First-principles data

Calculations on ScAu5 (#12) with r2SCAN yield an elastic modulus c44 of 30.0 GPa, an elastic modulus c55 of 20.6 GPa, an elastic modulus c66 of 57.5 GPa, an elastic modulus c15 of -1.0 GPa, an elastic modulus c25 of -9.5 GPa and an elastic modulus c35 of 3.4 GPa.